rhombohedral Co<sub>2</sub>Pt<sub>3</sub>Ni<sub>2</sub> in R3m was studied in PET-OMat-S (machine-learned potential), where its formation energy equals 0.0 eV per atom.

Within r2SCAN, a vacancy on the oxygen sublattice next to hydrogen in an interstitial position in rutile (titanium dioxide) (remark: sensitive to the host's soft mode; v_O–H_i(+3) may not be converged) is found to have a binding energy (positive means attraction) for (V<sub>O</sub>-H<sub>i</sub>)[3+] from V<sub>O</sub>[2+] + H<sub>i</sub>[+] of -0.02 eV.

tetragonal SrAl<sub>2</sub> in P4/nmm was studied in r2SCAN, where its electron occupation of the 3p subshell per aluminum atom equals 2.5 and its centroid of the occupied Al 3p PDOS (E<sub>F</sub> = 0) equals -2.67 eV.

Within HSE06, cubic MgSc<sub>6</sub>Te<sub>8</sub> in Fm-3m is found to have a bandgap calculated with spin–orbit coupling (SOC) of 0.00 eV.

Within HSE06+D3, monoclinic LaSbS<sub>2</sub>Br<sub>2</sub> in P2<sub>1</sub>/c is found to have a theoretical minimum direct band gap of 3.00 eV.

Within r2SCAN, cubic ScNiPdIn in F-43m is found to have an intraband plasma frequency of 5.65 eV, a root mean square (RMS) electron velocity on the Fermi surface of 6.13 ×10⁵ m/s and an interconnect figure of merit ρλ of 9.57 ×10⁻¹⁶ Ω m².

Within HSE06, a nitrogen-on-phosphorus substitution next to a sulfur-on-phosphorus substitution in zinc-blende gallium phosphide in F-43m (remark: the host may rearrange around N_P–S_P(-1)) is found to have a metastable acceptor ionization energy (0/-) of 1.82 eV and a metastable trap depth E<sub>c</sub> − E<sub>t</sub> (0/-) of 0.42 eV.

triclinic yttrium borate (YBO<sub>3</sub>) in P-1 (T = 300 K) was studied in r2SCAN, where its third-order force as a percentage of the second-order force for classical thermal displacements equals 13, its Γ<sub>4ph</sub> as a percentage of Γ<sub>total</sub> for heat-carrying phonons equals 10 and its 100 × κ<sub>C</sub>/(κ<sub>P</sub> + κ<sub>C</sub>) equals 13.